{"compound": "Y4GeAsTe2", "space_group": "P2/m, no. 10", "method": "r²SCAN+rVV10", "conventional cell volume [Å³]": 216.0, "number of formula units Z": 1}